delafossite copper gallium oxide (temp. 300 K) was studied in r2SCAN meta-GGA, where its phonon thermal conductivity along the a axis equals 23 W/m·K, its LTC along the b-axis equals 23 W/m·K and its κL along c equals 43 W/m·K.

Be2SnSiAs4 (space group #82) (temp. 300 K) was studied in r2SCAN meta-GGA, where its phonon thermal conductivity along the a axis equals 37 W/m·K, its LTC along the b-axis equals 37 W/m·K and its κL along c equals 30 W/m·K.

Na3Ca3InP4 (space group #186) (temp. 300 K) was studied in r2SCAN meta-GGA, where its phononic part of the thermal conductivity equals 1.1 W/m·K, its monoisotopic lattice thermal conductivity equals 1.1 W/m·K, its polycrystalline lattice thermal conductivity (100 nm grain size) equals 0.91 W/m·K, its phononic thermal diffusivity equals 0.69 mm²/s, its constant-volume heat capacity equals 1.58 MJ/(m³ K) and its anharmonic linewidth/frequency (heat-capacity-weighted, %) equals 4.8.

Within r2SCAN+rVV10, tungsten difluoride dioxide (space group #63) (temp. 300 K) is found to have a phonon thermal conductivity along the a axis of 9.7 W/m·K, a LTC along the b-axis of 9.2 W/m·K and a κL along c of 1.7 W/m·K.

Li4Ba3As4 (space group #71) (temp. 600 K) was studied in r2SCAN meta-GGA, where its phonon thermal conductivity along the a axis equals 0.94 W/m·K, its LTC along the b-axis equals 0.78 W/m·K and its κL along c equals 0.55 W/m·K.

Ba2CaC6O6N6 (space group #148) (temp. 300 K) was studied in r2SCAN meta-GGA, where its phononic part of the thermal conductivity equals 2.6 W/m·K, its monoisotopic lattice thermal conductivity equals 2.6 W/m·K, its polycrystalline lattice thermal conductivity (100 nm grain size) equals 2.0 W/m·K, its phononic thermal diffusivity equals 1.4 mm²/s, its constant-volume heat capacity equals 1.86 MJ/(m³ K) and its anharmonic linewidth/frequency (heat-capacity-weighted, %) equals 2.5.

Within r2SCAN meta-GGA, scandium(III) sulfide (space group #148) (temp. 300 K) is found to have a phononic part of the thermal conductivity of 5.8 W/m·K, a monoisotopic lattice thermal conductivity of 5.8 W/m·K, a polycrystalline lattice thermal conductivity (100 nm grain size) of 3.6 W/m·K, a phononic thermal diffusivity of 3.4 mm²/s, a constant-volume heat capacity of 1.71 MJ/(m³ K) and an anharmonic linewidth/frequency (heat-capacity-weighted, %) of 1.4.

nickel arsenate (space group #2) (temp. 300 K) was studied in r2SCAN+U, where its phonon thermal conductivity along the a axis equals 5.5 W/m·K, its LTC along the b-axis equals 5.2 W/m·K and its κL along c equals 4.8 W/m·K.